Crystal	Symmetry	Functional	Result
CaYbSbI	R3m	r2SCAN+rVV10	average QTAIM charge of Ca 1.43 e; average QTAIM charge of Yb 1.40 e; average QTAIM charge of Sb -1.93 e; average QTAIM charge of I -0.89 e
CuGa4Pd	I4/mcm	r2SCAN	average QTAIM charge of Pd -0.88 e; average QTAIM charge of Cu -0.09 e; average QTAIM charge of Ga 0.24 e
NiSbZr	P-6m2	r2SCAN	average QTAIM charge of Zr 1.56 e; average QTAIM charge of Ni -0.75 e; average QTAIM charge of Sb -0.82 e
Bi2PtY6	P-62m	r2SCAN+rVV10	average QTAIM charge of Y 1.29 e; average QTAIM charge of Pt -3.46 e; average QTAIM charge of Bi -2.15 e
O12S3Sb2	R-3	r2SCAN	average QTAIM charge of Sb 2.23 e; average QTAIM charge of S 4.09 e; average QTAIM charge of O -1.39 e
C2NTa4	R-3m	r2SCAN	average QTAIM charge of Ta 1.49 e; average QTAIM charge of C -2.07 e; average QTAIM charge of N -1.84 e
O7P2Sb	Pna21	r2SCAN	average QTAIM charge of Sb 2.75 e; average QTAIM charge of P 3.89 e; average QTAIM charge of O -1.51 e
ClCs5F4	C2/m	r2SCAN+rVV10	average QTAIM charge of Cs 0.88 e; average QTAIM charge of Cl -0.84 e; average QTAIM charge of F -0.89 e